r²SCAN + spin-orbit coupling predicts that TaAgS3 (space group Cmcm) (remark: The undoped crystal's own electrons and holes change the coefficient by 10 μV/K or more up to 10¹⁹ per cm³ at 300 K, up to 10²⁰ at 600 K and up to 10²⁰ at 900 K, and the second set's often at heavier doping and lower temperature too. Those values hang on the gap, and on giving electrons and holes the same relaxation time. r2SCAN usually makes a gap too narrow. HSE06 gives these bands a gap of 0.41 eV) has a S (undoped, 300 K) of 29 μV/K, a S (undoped, 600 K) of 28 μV/K and a S (undoped, 900 K) of 27 μV/K.
DFT (PBEsol) predicts that the (100) surface of Cs2CuMnCl6 (space group I4/mmm) (10.8 Å film) has a conduction band minimum below the vacuum level of 5.2 eV.
r²SCAN+D3(BJ) gives TaSe2 (space group R-3m) (in the TaS2 lattice) a density of states N(E) averaged over approximately EF ± 0.2 eV of 0.440 states/eV per atom, a shear modulus (VRH average) of 49.51 GPa, a Hill-averaged Young's modulus of 126.0 GPa, a single-crystal elastic constant C11 of 197.9 GPa, a single-crystal elastic constant C12 of 51.46 GPa and a single-crystal elastic constant C13 of 47.59 GPa.
DFT-LDA predicts that W2TaN3 (space group R32) has a density of states N(E) averaged over approximately EF ± 0.2 eV of 0.463 states/eV per atom.
DFT (PBEsol) gives AlKS2 (space group C2/c) a shear modulus (VRH average) of 9.65 GPa, a Hill-averaged Young's modulus of 24.53 GPa, a Hill-averaged Poisson ratio of 0.271, a polycrystalline P-wave velocity of 3.860 km/s, an aggregate shear-wave velocity VS of 2.163 km/s and a ΘD (elastic) of 241.3 K.
r²SCAN+rVV10 predicts that BiMnBaF (space group P4/nmm) has an E(VB) − E(VB−1) in the spin channel of the valence-band maximum of 0.00 eV.
r2SCAN meta-GGA gives Sn4Ru4GdSb2 (space group I-42m) a shear elastic modulus of 65 GPa and an elastic modulus of 167 GPa.
r2SCAN meta-GGA gives LaY2Ni4Al2 (space group C2/m) a formation energy of -0.5 eV atom⁻¹.
r2SCAN meta-GGA gives Zr2HfS6 (space group P-3m1) (remark: doubtful: the gap is so narrow that the bands may be inverted) a conduction-band effective mass of 0.57 m₀.
r²SCAN with HSE06 band edges gives Pd on La's site in La2Pd2O5 (space group P42/m) (remark: further charges may be stable) a charge-state transition level (0/-) referenced to the VBM of 0.75 eV and a charge-state transition level (0/-) under the CBM of 2.12 eV.
r2SCAN meta-GGA gives Ga8IrSc2 (space group P4/mmm) a number of electrons in occupied 4p states per Ga atom of 2.1 and a centre of gravity of the occupied Ga 4p states with respect to the Fermi energy of -4.01 eV.
r2SCAN meta-GGA predicts that PtLa4N2 (space group Cmcm) has a number of electrons in occupied 5d states per La atom of 1.8, a centre of gravity of the occupied La 5d states with respect to the Fermi energy of -2.27 eV, a number of electrons in occupied 4f states per La atom of 0.2, a centre of gravity of the occupied La 4f states with respect to the Fermi energy of -2.25 eV, a number of electrons in occupied 5d states per Pt atom of 8.9 and a centre of gravity of the occupied Pt 5d states with respect to the Fermi energy of -3.55 eV.
r²SCAN+rVV10 shifted to the HSE06 gap gives Mg2CdZn2Te5 (space group I-4m2) a n(0) of 2.53, a high-frequency dielectric constant ε∞ of 6.38, a RI at 589 nm of 2.77, a double refraction at long wavelengths of 0.005, a Δn at 589 nm of 0.022 and a direct absorption onset at α = 1 μm⁻¹ of 2.38 eV.
r2SCAN meta-GGA gives Mg8PdSi2 (space group C2/m) an ωp of 3.60 eV, a root mean square (RMS) electron velocity on the Fermi surface of 6.71 ×10⁵ m/s, a resistivity–mean free path product (ρλ) of 26.5 ×10⁻¹⁶ Ω m², a minimum plasma frequency of 3.10 eV, a highest plasma frequency ωp in any direction of 3.91 eV and a figure of merit ρλ along the optimal transport axis of 23.3 ×10⁻¹⁶ Ω m².
r²SCAN+rVV10 with HSE06 band edges predicts that a Ga antisite on the Bi site in GaBi3S6 (space group Cmc2_1) (Wyckoff site 8b, x = 0.19, y = 0.4, z = 0.07, growth conditions minimizing the defect formation energy) has a formation energy in the +4 charge state with the Fermi level at the valence band maximum of -2.98 eV, a formation energy in the +3 charge state with the Fermi level at the valence band maximum of -1.98 eV, a formation energy in the +2 charge state with the Fermi level at the valence band maximum of -1.81 eV, a formation energy in the 0 charge state with the Fermi level at the valence band maximum of 1.04 eV, a formation energy in the -1 charge state with the Fermi level at the valence band maximum of 2.96 eV and a formation energy in the -2 charge state with the Fermi level at the valence band maximum of 4.64 eV.
r2SCAN meta-GGA predicts that Ru2Ca4O9 (space group P2_1/c) has a me*[010] of 3.2 m₀, an electron effective mass me* at 4° from the (001) normal of 5.5 m₀ and an effective mass of electrons at an angle of 4° to the crystallographic a axis of 31 m₀.